NpNiYO6 [P-31c, trigonal] | r²SCAN+U | AFM–PM transition temperature TN 5.0 K | mean-field estimate of the ordering temperature 6.4 K | Curie–Weiss θ 2.8 K | width of the magnon spectrum 2.3 meV | spin-wave velocity along the fastest direction 0.47 km/s | slowest magnon speed 0.35 km/s
AlZn2CuS4 [I-42m, tetragonal] | r2SCAN | single-axis rms displacement u_rms (Cu, 0 K) 0.053 Å | single-axis rms displacement u_rms (Zn, 0 K) 0.047 Å | single-axis rms displacement u_rms (Al, 0 K) 0.051 Å | single-axis rms displacement u_rms (S, 0 K) 0.049 Å
Zr2InB2 [Cmmm] | PBEsol | lowest ω_opt(Γ) (< 0 if imaginary) 123.0 cm^-1
Ti2RbBr9 [P2/c, monoclinic], Rb vacancy (V_{Rb}) | r²SCAN+rVV10 with HSE06 band edges (remark: further charges may be stable) | zero-phonon line (ZPL) for electron capture at q = 0 1.93 eV | structural relaxation energy after a defect of charge 0 captures an electron 0.86 eV | avg. phonon energy (e⁻ capture at q = 0) 22 meV | Huang–Rhys factor S (lower bound, electron capture, q = 0) 39.7 | classical barrier height Eb for radiationless electron capture at defect charge 0 0.33 eV | vertical emission energy for radiative electron capture by the 0 state 1.07 eV